Computed values

r²SCAN+U predicts that InCrSbO6 (P42nm) has an absolute local spin moment on Cr including SOC of 1.78 Bohr magnetons and a spin contribution to the total magnetic moment with SOC of 2.00 μB per formula unit.

r²SCAN+rVV10 predicts that CH4FrN3 (Pnma) has a calculated band-gap energy of 4.22 eV.

r²SCAN gives CaAgF4 (I4/mcm) (evaluated at temperature T = 300 K) a third-order force as a percentage of the second-order force for classical thermal displacements of 22, a four-phonon share of heat-carrying phonon scattering in per cent of 11 and a percentage contribution of tunneling to thermal conductivity of 10.

r²SCAN predicts that HfVIr (Cmcm) has a ΔEf of -0.79 eV per atom.

r²SCAN gives CdNbO3F (P21/m) a calculated band-gap energy of 4.21 eV.

r²SCAN+SOC predicts that CB electrons in CdO (Pm-3m) (remark: The undoped crystal's own electrons and holes change the coefficient by 10 μV/K or more up to 10²⁰ per cm³ at 300 K, up to 10²⁰ at 600 K and up to 10²⁰ at 900 K, and the second set's often at heavier doping and lower temperature too. Those values, of which some even have their sign reversed, hang on the overlap, and on giving electrons and holes the same relaxation time. r2SCAN can close a real gap. HSE06 gives these bands no gap) has a maximum PF/τ at 300 K of 0.45 ×10¹⁰ W/(m K² s), a maximum PF/τ at 600 K of 1.7 ×10¹⁰ W/(m K² s) and a maximum PF/τ at 900 K of 3.6 ×10¹⁰ W/(m K² s).

PBE0 predicts that Ti incorporated on the Al sublattice neighboring Li incorporated on the Al sublattice in wurtzite AlN has a binding energy ((Li_Al-Ti_Al)¹⁺ from Li_Al⁰ + Ti_Al¹⁺, isolated defects minus complex) of 0.39 eV, a binding energy ((Li_Al-Ti_Al)⁰ from Li_Al¹⁻ + Ti_Al¹⁺, isolated defects minus complex) of 0.88 eV, a binding energy ((Li_Al-Ti_Al)¹⁻ from Li_Al²⁻ + Ti_Al¹⁺, isolated defects minus complex) of 1.36 eV and a binding energy ((Li_Al-Ti_Al)²⁻ from Li_Al²⁻ + Ti_Al⁰, isolated defects minus complex) of 0.34 eV.

r²SCAN+rVV10 gives CoIr2S4 (Fd-3m) a largest atomic magnetic moment of 2.14 Bohr magnetons, a net magnetization of 0.00 T and an energy change from FM to the most stable non-FM ordering of -82 meV per magnetic atom.

dielectric-dependent PBE0 gives the 4H-SiC/a-Sc0.8Ti0.2O1.6 interface (remark: a learned potential made the glass) a calculated forbidden gap width of the dielectric of 5.54 eV.

G0W0+BSE gives CsSnF3 (R3c) an EB of the lowest-lying direct exciton of 1.018 eV, an optical gap (lowest bright exciton) of 5.198 eV and a n(589 nm) with excitonic effects of 1.710.

r²SCAN predicts that the 193Ir Mössbauer spectrum of Eu2RhIrSn4 (Amm2) has a δ(Ir) relative to metallic Ir of -0.24 mm/s.

r²SCAN+D3(BJ) predicts that TaWS3Se (P3m1) has a mean density of states in a window of roughly ±0.4 eV centred on EF of 0.332 states/eV per atom, a G_Hill of 35.59 GPa, an E_VRH of 88.64 GPa, a stiffness matrix element C11 of 218.7 GPa, a stiffness matrix element C12 of 61.96 GPa and a stiffness matrix element C13 of 7.95 GPa.